Simulation summary

compound & symmetry & system & expt. & theory & remark & E$_{f}$ [eV atom⁻¹] \\
\hline
In$_{7}$NSb$_{6}$ & R3m & - & - & DFT (PBEsol) & - & 0.10 \\
SrPb5S6 & C2/m & - & - & PET-OMat-S (machine-learned potential) & - & -0.82 \\
Cs$_{2}$AmCl$_{8}$ & C2/m & - & - & r2SCAN+rVV10 & - & -1.82 \\
La$_{5}$In$_{3}$ & I4/mcm & - & - & hybrid DFT (HSE06) & doubtful: it includes the strain energy of another functional's geometry & -0.54 \\
Zn$_{2}$AlBiO$_{6}$ & R3 & - & - & DFT (r2SCAN) & - & -1.76 \\
V$_{5}$Cr$_{4}$Au & P4/mmm & - & - & DFT (r2SCAN) & - & 0.01 \\
CeRu4Sb12 & Im-3 & - & - & DFT (r2SCAN) & - & -0.40 \\
TlAuS2 & P4bm & - & - & hybrid DFT (HSE06) & - & -0.18 \\
RuSi$_{2}$ & C2/m & - & RuSi2 (phase not stated): formation enthalpy -16 kcal/mol (298 K) & DFT (r2SCAN) & - & -0.49 \\
Nd2Mn4Ir13 & R3m & - & - & DFT (r2SCAN) & - & -0.36 \\
Pb$_{4}$ZnS$_{5}$ & R$\bar{3}$m & - & - & DFT (r2SCAN) & - & -0.64 \\
NaCdCrCl$_{6}$ & P$\bar{3}$1c & - & - & r2SCAN+U+rVV10 & - & -1.54 \\
SrAu$_{2}$AgAl$_{2}$ & P$\bar{3}$m1 & - & - & r2SCAN+SOC & doubtful: it includes the strain energy of another functional's geometry & -0.57 \\
CH6F6N3P & R-3m & - & - & r2SCAN+rVV10 & - & -1.47 \\
ordered Hf$_{0.8}$Zr$_{0.2}$Fe & P4/mmm & - & - & MACE-MPA-0 (machine-learned potential) & - & -0.29 \\
NaZn$_{2}$GaSe$_{4}$ & I$\bar{4}$ & - & - & r2SCAN+rVV10 & - & -0.84 \\
Hf$_{4}$CN$_{3}$ & Pmmm & - & - & DFT (PBEsol) & - & -1.78 \\
LaY$_{2}$Te$_{4}$ & Cmcm & - & - & r2SCAN+rVV10 & - & -1.73 \\
HgPbSSe & P6$_{3}$mc & - & - & DFT-LDA & - & -0.29 \\
InAl$_{3}$AsP$_{3}$ & Amm2 & - & - & PET-MAD-S 1.6 (machine-learned potential) & - & -0.59 \\
orthorhombic AuLa$_4$Te$_3$ & #65 & - & - & r2SCAN+rVV10 & - & -1.58 \\
In0.733Ca0.267Te & Fm-3m & random alloy & - & r2SCAN+rVV10 & - & -0.75 \\
V15Au & Pmmm & - & - & DFT (r2SCAN) & - & -0.02 \\
Sc$_{5}$FeAg$_{4}$ & P4/mmm & - & - & DFT (r2SCAN) & - & -0.20 \\